First-principles data

Task: estimate the HSE06 result for monoclinic Ag2 Cu1 Se1 in C2/m, no. 12 (remark: doubtful: it includes the strain energy of another functional's geometry).
Answer: E$_{form}$ -0.1 eV/atom

Task: estimate the r2SCAN result for trigonal lithium strontium germanate (Li$_{2}$SrGeO$_{4}$) in P3$_{1}$21, no. 152.
Answer: electron density-of-states effective mass 0.52 m_e, conduction band effective density of states N$_{c}$ at 300 K 9.5e+18 cm⁻³, gap to the next-higher conduction band 0.65 eV, effective mass (holes) 4.4 m_e, hole DOS effective mass 5.9 m_e and effective valence band density of states (300 K) 3.6e+20 cm⁻³

Task: estimate the r2SCAN+D3 result for hexagonal trilithium nitride (Li$_{3}$N) in P6/mmm, no. 191.
Answer: E$_{form}$ -0.5 eV/atom
In experiments on it, the formation enthalpy is -165 kJ/mol (298 K).

Q: What does r2SCAN+rVV10 give for triclinic magnesium hexafluoroarsenate (Mg(AsF$_{6}$)$_{2}$) in P-1, no. 2?
A: The mean on-site interatomic force constant (IFC) for Mg is 167 N/m, the mean on-site interatomic force constant (IFC) for As is 839 N/m and the mean on-site interatomic force constant (IFC) for F is 199 N/m.

Q: What does r2SCAN + spin-orbit coupling give for triclinic C$_{18}$H$_{16}$CuNa$_{2}$O$_{16}$ in P-1, no. 2?
A: The Cu orbital moment for magnetization along [1 −0.01 0.27] is 0.023 μ_B and the Cu orbital moment for magnetization along [−0.68 0.18 1] is 0.023 μ_B.

Task: estimate the r2SCAN result for monoclinic Mo1 Np1 O6 Rb1 in C2/m, no. 12.
Answer: distance between the nearest molybdenum and oxygen atoms 1.89 Å, distance between the nearest neptunium and oxygen atoms 1.94 Å and distance between the nearest rubidium and oxygen atoms 3.17 Å

Task: estimate the SevenNet-0 (machine-learned potential) result for tetragonal Ba3 In2 O5 Se1 in P4/mmm, no. 123.
Answer: polycrystalline shear modulus in the Voigt-Reuss-Hill approximation 24.38 GPa, VRH Young's modulus 65.12 GPa, C11 116.7 GPa, C12 87.43 GPa, C13 38.22 GPa and C33 74.54 GPa

Q: What does r2SCAN+U give for orthorhombic Ba1 Mn2 O3 in Immm, no. 71?
A: The magnetic moment is 0.0 μB/atom.